First-principles data

crystal  symmetry  method  remark  result
BaPdZn2Si  I4mm, #107  rVV10  -  unit-cell volume (Z = 2) 215.1 Å³; volume per atom 21.51 Å³
TiIrNi2Ge2  P4mm  HSE12s  -  unit-cell volume 79.83 Å³; number of atoms in the cell 6
C15H13NiS4  P-1, #2  r2SCAN+rVV10  -  unit-cell volume 707.5 Å³; number of formula units Z 2
Cs2InGaF6  Fm-3m, #225  r2SCAN+rVV10  -  unit-cell volume 738.8 Å³; number of formula units Z 4
PdCuZnAl  P4mm, #99  PBEsol  -  unit-cell volume (Z = 1) 53.08 Å³
Ti2V2O9  I4/m, #87  r2SCAN  -  unit-cell volume (Z = 2) 524.4 Å³
CuMgO2  C2/m, #12  r2SCAN  -  unit-cell volume (Z = 2) 78.00 Å³
TaRu4Ge3  I4/mmm  PET-OMat-S (machine-learned potential)  -  unit-cell volume (Z = 2) 232.9 Å³
RbK2TlI4  P2/m, #10  vdW-DF-cx  -  unit-cell volume (Z = 1) 360.8 Å³
YAgSTe  C2/m, #12  PBEsol  -  unit-cell volume (Z = 4) 394.7 Å³
Mn7CuO8  P4/mmm, #123  PBEsol  not the ground state  unit-cell volume (Z = 1) 162.9 Å³; volume per atom 10.18 Å³
B2 HfRu  Pm-3m, #221  PET-OMat-S (machine-learned potential)  -  unit-cell volume 34.09 Å³; number of atoms in the cell 2
MnPt8  I4/mmm, #139  HISS  doubtful  unit-cell volume (18 atoms) 271.4 Å³
HfRh  P4/mmm, #123  PBEsol  -  unit-cell volume (2 atoms) 33.58 Å³
C12H14N2O7S  P-1  r2SCAN+rVV10  -  unit-cell volume 661.0 Å³; number of formula units Z 2
CsCl-type OsSi  -  r2SCAN  -  unit-cell volume 25.30 Å³; number of atoms in the cell 2